formula  space group  system  functional  remark  result
Co1 I1 O6 Ra1  No. 149  -  DFT-r2SCAN  -  mean Bader basin volume (Ra) 30.1 Å³; mean Bader basin volume (Co) 7.3 Å³; mean Bader basin volume (I) 8.8 Å³; mean Bader basin volume (O) 14.4 Å³
Mg1 Rh3 V2  No. 123  -  DFT-r2SCAN  -  reflectance (450 nm) 59 %; reflectance (550 nm) 58 %; reflectance (633 nm) 61 %; reflectance (650 nm) 61 %
Ca₃Ge₀.₇₆₂Pb₀.₂₃₈O  No. 221  randomly mixed alloy  DFT-HSE06  -  calculated gap bowing 0.01 eV
C₁₅H₁₃NO₇S  No. 2  -  r2SCAN+rVV10  -  electrons per atom (filled shells, N 2p) 1.9; band centre from the valence band top (filled shells, N 2p) -7.76 eV; electrons per atom (filled shells, S 3p) 1.5; band centre from the valence band top (filled shells, S 3p) -7.10 eV
Co7 Ga1 Ni8(114) surface  No. 25  -  DFT-r2SCAN  -  surface energy 2.15 J/m2
Au1 Ga12 Y4  No. 229  -  DFT-r2SCAN  metallic, and in good metals electrons carry most of the heat  bulk over shear modulus 1.65; longitudinal sound speed 4.59 km/s; transverse sound speed 2.66 km/s; mean sound speed 2.95 km/s; Debye temperature 330 K; minimum lattice thermal conductivity 0.78 W/(m K)
As1 Ge1 P1 Sn1 Zn1  No. 1  biaxial ε_∥ = +2%, (001) plane  DFT-HSE06  -  calculated smallest direct gap 0.623 eV
ordered Ta₀.₂₅Nb₀.₇₅  No. 63  cell parameters taken from TaW₃  DFT-PBEsol  -  electron-phonon coupling constant λ 1.041; electrons' mean free path at 300 K 3.308 nm
Mn1 Na2 Se6 V2  No. 12  -  DFT-r2SCAN  -  quadrupole coupling size (Mn) 23.3 MHz; highest NQR line (Mn) 6.58 MHz; field gradient Vzz (V) -0.67 ×10²¹ V/m²; field gradient's asymmetry (V) 0.56; quadrupole coupling size (V) 0.845 MHz; highest NQR line (V) 0.175 MHz
Ba1 Bi1 O6 V1  No. 149  -  DFT-r2SCAN  -  lowest optical phonon at the zone centre (negative if imaginary) -69.07 cm⁻¹; mean electronic relative permittivity 5.222; long-wavelength refractive index (mean over directions) 2.285
SrCa2Zn3  P4/mmm  -  DFT-r2SCAN  -  colour CIELAB (L*) 80; colour CIELAB (a*) 1; colour CIELAB (b*) 0.00; colour CIELAB (C*) 1
C1 Ni2 W4  No. 227  -  DFT-r2SCAN  -  spin polarisation of the current, negative for the minority spin 0.00 %; lowest plasma frequency of any direction 3.58 eV; highest plasma frequency of any direction 3.58 eV; resistivity times mean free path 14.3 10⁻¹⁶ Ω m²; resistivity times mean free path, along the best axis 14.3 10⁻¹⁶ Ω m²; resistivity times mean free path, along the worst axis 14.3 10⁻¹⁶ Ω m²
Sc3Zr3IrTe2  P-62m  -  DFT-r2SCAN  -  interband ε2 (3 eV) 11; interband ε2 (5 eV) 7.8
A15 Ti₃Ir  -  -  DFT-r2SCAN  -  density 8.90 g/cm³; energy above competing phases -29 meV/atom; cohesive energy 5.91 eV/atom; states at Fermi level 0.94 per eV per atom
B1 Sb1 Ta2  No. 194  -  DFT-r2SCAN  -  field gradient's asymmetry (Sb) 0.00; quadrupole coupling size (Sb) 143 MHz; highest NQR line (Sb) 43.0 MHz
Ag4 Hf1  No. 87  -  DFT-r2SCAN  -  states at the Fermi level per eV per atom of its element (Hf 5d) 0.59; states at the Fermi level per eV per atom of its element (Ag 4d) 0.033
F6 Sr1 V1  No. 166  -  SevenNet-l3i5+D3(BJ) (machine-learned potential)  -  volume 13.1 Å³/atom
Ba1 O8 Pd4  No. 166  -  DFT-r2SCAN  -  energy above hull 83 meV/atom; cohesive energy 4.04 eV/atom; density 5.41 g/cm³
Fe2 O6 Ra3  No. 139  -  r2SCAN+U  -  sizes of spin moments (with spin-orbit coupling, Fe) 3.71 μB
Al2 S1 Se2  No. 44  for T = 300 K  r2SCAN+rVV10  -  median speed (heat carriers along the best direction) 2.1 km/s; median lifetime (heat carriers along the best direction) 25 ps
Cs1 Hg2 Se2 Te2 Tl1  No. 5  -  DFT-HSE06  -  median energy of the optical transitions 4.573 eV
N3 Si1 Ti4  No. 194  -  phonons alone in r2SCAN, at 300 K  -  mean free path of electrons at 300 K in r2SCAN, with any correction for spin-orbit coupling 3.4 nm; phonon-limited resistivity at 300 K 36.88 μΩ cm
K2NiF4-type dibarium stannate  -  uniaxially strained by +2% along [110]  TASK  -  onset of strong absorption (10 per μm) 5.405 eV; reflectance at 589 nm 9.327 %; refractive index at 589 nm 1.879; extinction coefficient at 589 nm 0.000; refractive index at 193 nm 2.246; extinction coefficient at 193 nm 0.324
MgCd3Se2Te2  Amm2  -  DFT-PBEsol  -  hole mass (harmonic mean over directions) 0.196 m_e; shear modulus (Hill average) 14.06 GPa; Young's modulus (Hill average) 38.18 GPa; Poisson's ratio (Hill average) 0.357; longitudinal speed of sound in a polycrystal 3.479 km/s
Cd1 Fr1 Li1 Se1 Te1  No. 20  -  DFT-r2SCAN  -  static dielectric constant 9.9
lanthanum monofluoride (LaF)  No. 194  -  DFT-r2SCAN  -  formation energy -2.67 eV/atom
Au1 Sn2 Y2  No. 12  119Sn Mössbauer effect  DFT-r2SCAN  -  mean isomer shift against CaSnO3 or SnO2 1.81 mm/s
Fe3 Y1  No. 166  -  r2SCAN+D4  -  formation energy 0.02 eV/atom
SrCa2P2  P-3m1  interstitial Ca  r2SCAN+rVV10 with HSE06 band edges  further charges may be stable  transition level above valence band (+2/+1) 2.07 eV; transition level below conduction band (+2/+1) 0.25 eV; transition level above valence band (+1/0) 2.26 eV; transition level below conduction band (+1/0) 0.06 eV
cadmium silicon diphosphide chalcopyrite(001) surface  -  terminated by a half layer of P over CdSi, from the bulk band edges  DFT-r2SCAN  -  surface electron affinity 4.26 eV
Al7 B1 N8  No. 8  CB electrons  PBEsol on HSE06 bands  -  density of states mass of all valleys at 300 K 0.48 m_e; effective density of states at 300 K 0.84 ×10¹⁹ per cm³; modelled Seebeck coefficient at 1e18 per cm3 at 300 K -350 μV/K; modelled highest power factor at 300 K 10 μW/(cm K²); electronic permittivity 4.20; static permittivity 8.9
C₈H₄N₁₆O₂  No. 14  -  r2SCAN+rVV10  -  distance to the next valence band 0.00 eV